monoclinic MoO6Y2 by r²SCAN+U, for its lowest face → E_surf 0.87 J/m², surface ionisation energy (IE) for this crystal face 6.51 eV